When C22H30CoN12O8 (P-1) is calculated with r2SCAN+rVV10, the shortest O–H distance is 0.98 Å, the shortest C–H distance is 1.08 Å, the shortest C–O distance is 1.22 Å, the minimum N–N interatomic distance is 1.31 Å, the shortest C–N distance is 1.33 Å and the shortest Co–O distance is 2.07 Å. We ran r²SCAN on SrRuO3 (C2221) and found that its shortest Ru–O distance is 1.96 Å and its shortest Sr–O distance is 2.48 Å. When Cu1 Ge2 Sr1 (Cmcm) is calculated with r²SCAN, the shortest Cu–Ge distance is 2.44 Å and the shortest Sr–Ge distance is 3.27 Å. We ran r²SCAN on Hf3 N8 Ti1 Zr4 (R-3m) and found that its shortest Ti–N distance is 2.22 Å, its shortest Hf–N distance is 2.23 Å and its shortest Zr–N distance is 2.29 Å. We ran r²SCAN on C4 Co1 Y3 (P-1) and found that its minimum C–C interatomic distance is 1.35 Å, its shortest Co–C distance is 1.79 Å and its shortest Y–C distance is 2.40 Å. We ran r²SCAN on In6 Ni4 Sr1 (I-42m) and found that its minimum Ni–Ni interatomic distance is 2.53 Å, its shortest Ni–In distance is 2.58 Å and its shortest Sr–In distance is 3.30 Å. When Ag5 F8 Li1 (C2) is calculated with r²SCAN, the shortest Li–F distance is 1.90 Å and the shortest Ag–F distance is 2.12 Å. When B4 Ta1 V1 (P6/mmm) is calculated with r²SCAN, the minimum B–B interatomic distance is 1.76 Å, the shortest V–B distance is 2.32 Å and the shortest Ta–B distance is 2.42 Å.